Simulation summary

Formula, Symmetry, Functional, Remark, Magnetization M [μB per atom]
V2W2O11, No. 62, r²SCAN, -, 0.00
BaMnSi, No. 63, r2SCAN+rVV10, -, 0.00
Sr2CrO3H, No. 71, r2SCAN+rVV10, not the ground state, 0.43
ZrTi6Mo2, P-3m1, r²SCAN, -, 0.19
Li2Fe(CO3)2, P21/c, r2SCAN+U, -, 0.00
plutonium oxyfluoride, No. 129, PBEsol+SOC, -, 1.56
CaBe2Al2N4, No. 83, r²SCAN, -, 0.00
rutile NiF2, P42/mnm, PBE, in its own antiferromagnetic order, 0.00